Crystal; Space group; Theory; Result
Pd8CdAu7Bi2; Cm; MACE-MPA-0 (machine-learned potential); unit cell volume (36 atoms) 643.7 Å³
InGeSb; Cm; DFT (PBEsol); "cell volume 288.6 Å³; number of formula units Z 4; volume per atom 24.05 Å³"
Al1 In1 O3; Cmc2₁; r²SCAN+D3(BJ); "volume of the conventional unit cell 241.7 Å³; number of atoms in the cell 20; volume per atom 12.09 Å³"
Be1 F4 Mn1; I-4; DFT (PBE); "unit cell volume 244.6 Å³; number of formula units Z 2"
Zn(IO₃)₂ (zinc iodate); P2₁; PBE0; conventional cell volume (Z = 2) 275.9 Å³
S3 Sb2 Y4; P-43m; PET-OMat-S+D3(BJ) (machine-learned potential); "volume of the conventional unit cell 296.0 Å³; number of formula units Z 1"
Ag2 Cu1 Sb1 Se4; I-4; r²SCAN+rVV10; "volume of the conventional unit cell 406.2 Å³; number of atoms in the cell 16; volume per atom 25.39 Å³"
CoRuAg; I4mm; DFT-LDA; "volume of the unit cell 78.40 Å³; number of formula units Z 2"
Cu3 S2 Te2 Ti1; Cmm2; DFT (r2SCAN); "cell volume V 364.0 Å³; number of formula units Z 2"
Pt5 Rh1 W2; Amm2; DFT (r2SCAN); unit cell volume (Z = 2) 241.3 Å³
Au3 Bi1 Co2 In2; Pmm2; DFT (PBEsol); "unit cell volume 148.3 Å³; number of atoms in the cell 8"
Ca1 F6 In1; Fm-3m; DFT-LDA; cell volume (32 atoms) 605.5 Å³
SiC (carborundum); P4₂/mnm; DFT (r2SCAN); "unit cell volume 86.08 Å³; number of formula units Z 4"
TiAl3-type Pd₃In; -; r²SCAN+rVV10; "unit cell volume 126.1 Å³; number of formula units Z 2; volume per atom 15.76 Å³"
Ge1 La1 Ni2 Sb1; P4/nmm; DFT (PBEsol); "cell volume 180.6 Å³; number of atoms in the cell 10"
Cd3 Hg1 Mg2 S3 Te3; P31m; r²SCANh; volume of the unit cell (Z = 1) 351.5 Å³